compound & space group & method & energy separation ΔE to the next valence band [eV] \\
\hline
AuCa$_2$P & No. 11 & r²SCAN & 0.39 \\